DFT-r2SCAN gives Os_Si in amorphous Si0.3636N0.1818O0.4545 (mean across sites) (remark: the same calculation in HSE06 failed its lab check in oxides; a learned potential made the glass) a (+1/+2) thermodynamic transition level above the valence band edge of -0.77 eV, a (0/+1) thermodynamic transition level above the valence band edge of 1.03 eV, an acceptor ionization energy (-1/0) of 2.36 eV and a (-2/-1) thermodynamic transition level above the valence band edge of 3.49 eV.

r2SCAN + SOC gives electrons in CsYbBr3 (space group Pm-3m) (remark: The undoped crystal's own electrons and holes change the coefficient by 10 μV/K or more up to 10¹⁹ per cm³ at 600 K and up to 10¹⁹ at 900 K, and the second set's often at heavier doping and lower temperature too. Those values hang on the gap, and on giving electrons and holes the same relaxation time. r2SCAN usually makes a gap too narrow. HSE06 gives these bands a gap of 2.36 eV) a maximum PF/τ at 300 K of 9.7 ×10¹⁰ W/(m K² s), a maximum PF/τ at 600 K of 34 ×10¹⁰ W/(m K² s) and a maximum PF/τ at 900 K of 64 ×10¹⁰ W/(m K² s).

r2SCAN + SOC predicts that Cs2VSeS2 (space group C2/m) has a spin-splitting energy ΔE (VB) of 0.00 meV, a linear spin-splitting coefficient for holes of 0.00 eV Å, a magnitude of the conduction-band spin splitting of 0.00 meV and a spin-splitting coefficient αCB of 0.00 eV Å.

PET-OMAD-S (machine-learned potential) predicts that Li2Pb2S3 (space group C2/m) has a B0 of 27 GPa.

DFT-r2SCAN predicts that Ti2MnCo (space group P4/mmm) has a net magnetic moment μ of 0.00 Bohr magnetons per atom.

DFT-PBEsol gives LaSc3S4 (space group Pm-3m) (+1.5% biaxial strain in (001), no Poisson relaxation) a softest optical mode frequency at q = 0 (negative if unstable) of 88.49 cm⁻¹.

DFT-r2SCAN predicts that Sr2Pd4Ga3Sb (space group P-4m2) has a hyperbolic bandwidth of 0.00 eV and a mean ε2 over 800–2500 nm (interband only, no Drude term) of 41.

As measured, CaO2 (I4/mmm) has a density of 3.23 g/cm³. DFT-HSE06 gives calcium peroxide (space group C2/c) a cell parameter a of 6.726 Å, a length of lattice vector b of 3.659 Å, a c-axis length of 7.003 Å, a density of 3.134 g cm⁻³, an average nearest-neighbor distance of 1.774 Å and a Ca–neighbour distance averaged over the 8 closest atoms of 2.402 Å.

DFT-r2SCAN predicts that TiNi3 on Ga2AsSb(110) has an interfacial energy of 1.23 J/m^2.

DFT-r2SCAN predicts that trinickel boride (space group P21/m) has a CIELAB lightness L* of 80, a CIELAB red-green coordinate a* of 4, a color parameter b* of 10 and a CIELAB chroma C* of 11.

PBEsol+DMFT predicts that WV3C2N2 (space group P-6m2) has a long-time d-shell moment in the paramagnet (maximum over sites) of 0.340 μB, a largest equal-time local magnetic moment of any d shell of 1.802 μB and a quasiparticle mass enhancement factor m*/mb of 1.382.

r2SCAN+rVV10 predicts that ZrSi(010) deposited on cubic ZrO2(111), fit 2 has a minimum interfacial distance of 1.80 Å and an interface dipole Δ of 0.469 eV.

DFT-r2SCAN gives TiPd (space group P4/mmm) (remark: metallic, and in good metals electrons carry most of the heat) a ratio of bulk to shear moduli (K/G) of 2.60, a vl of 5.50 km s⁻¹, a sound velocity vT (shear mode) of 2.77 km s⁻¹, a mean sound velocity vm of 3.11 km s⁻¹, a TD of 372 K and a lower limit of lattice thermal conductivity of 0.99 W/m-K.

DFT-HSE06 gives interstitial Zn diffusion in germanium oxide (α-quartz, doubly positive) (remark: this method missed its lab check) a barrier height for migration in the [0 0 1] direction of 0.21 eV.

DFT-r2SCAN gives the 119Sn Mössbauer spectrum of HfSnO4 (space group I41md) an isomer shift (IS) at the Sn site relative to CaSnO3 or SnO2 of 0.04 mm/s, a nuclear quadrupole splitting of Sn of -0.33 mm/s, a Vzz at the Sn nucleus of 3.81 ×10²¹ V/m² and a quadrupole asymmetry parameter for tin of 0.60.

DFT-r2SCAN predicts that Fe4ZnGaC2 (space group P-6m2) has a plasma energy ħω_p of 2.32 eV, a √⟨v_F²⟩ of 3.74 ×10⁵ m/s, a figure of merit ρ0λ of 34.3 ×10⁻¹⁶ Ω m², a lowest plasma frequency ωp of 0.68 eV, a maximum plasma energy ħω_p of 2.81 eV and a best-axis ρλ of 23.5 ×10⁻¹⁶ Ω m².

r2SCAN + SOC gives CoNi5 (space group P4/mmm) a spin-only saturation magnetization μ₀M_s of 1.05 T.

DFT-r2SCAN gives F_O in plutonium(IV) oxide (space group Fm-3m) (1-in-16 replacement) (remark: doubtful) a DOS near EF (about ±0.4 eV) of 0.821 states/eV per atom and an electron spin polarization in an energy window around EF of 100 %.

DFT-r2SCAN predicts that Zr3NiIrCuAl3 (space group P-6) has a real part of the dielectric constant at a wavelength of 633 nm of -1.6 and a dielectric loss factor ε″ at 633 nm wavelength of 27.

DFT-r2SCAN gives CaZn2AlSi (space group I-4m2) a resistivity ρ at 300 K of 11.1 μΩ-cm.

LAK gives NiAuSn (space group I4/mmm) (remark: doubtful: it includes the strain energy of another functional's geometry) a ΔEf of 0.07 eV/atom.

r2SCAN+U gives BaYZn3CoO7 (space group Cmc21) (remark: has imaginary modes; without LO-TO splitting) an ω_max(Γ) of 668 cm⁻¹.

HISS gives WPd (space group P4/nmm) a DOS near EF (about ±0.2 eV) of 0.632 states/eV per atom and a mean carrier speed at the Fermi energy of 4.168 10⁵ m/s.

r2SCAN+U gives CaLaCoNbO6 (space group Pc) a ΔEf of -3.05 eV/atom.

DFT-r2SCAN predicts that CaCu3Fe2Sb2O12 (space group Pn-3) has an average on-site plus induced spin moment μs per Cu of 0.90 μB and an average on-site plus induced spin moment μs per Fe of 4.83 μB.

DFT-r2SCAN predicts that La3Zr (space group I4/mmm) has an average partial charge on lanthanum by Bader partitioning of 0.27 e and an average partial charge on zirconium by Bader partitioning of -0.81 e.

r2SCAN+rVV10 shifted to the HSE06 gap predicts that vacancy-ordered double perovskite Cs2RuBr6 has a long-wavelength refractive index of 2.11, an electronic part of the relative permittivity (εel) of 4.44, a refractive index at 589 nm of 2.19, a direct absorption onset at α = 1 μm⁻¹ of 1.80 eV, a calculated absorption edge offset above Eg of 0.22 eV and a direct absorption onset at α = 10 μm⁻¹ of 1.88 eV.

DFT-r2SCAN predicts that Y3NiIn5 (space group P-62m) has a shear modulus G of 47.6 GPa, a Young's modulus of 118 GPa, a Poisson's ratio of 0.24, a density of 7.07 g cm⁻³, a bulk modulus −V(∂P/∂V) of 74.3 GPa and a universal anisotropy index (5G_V/GR + KV/KR − 6) of 0.37.

DFT-HSE06 gives AgScSnTe3 (space group Cmcm) a calculated direct gap Eg^dir of 1.28 eV, a calculated fundamental gap including spin–orbit effects of 0.26 eV and a calculated direct band gap with SOC of 1.08 eV.

r2SCAN+D3(BJ) predicts that Li_Cl[0] in Cs2LiRhCl6 (space group P-3m1) (30-atom supercell, elemental reference states) has a ΔEf of 1.75 eV.

r2SCAN+rVV10 gives Ba7BiS5 (space group Cmcm) a net magnetic moment μ of 0.07 Bohr magnetons per atom.

DFT-r2SCAN gives molybdenum mononitride (space group P63/mmc) an a-axis thermal pressure coefficient at 300 K of 8.2 MPa/K, a b-axis thermal pressure coefficient at 300 K of 8.2 MPa/K and a temperature derivative of thermal pressure in the c direction at 300 K of 6.9 MPa/K.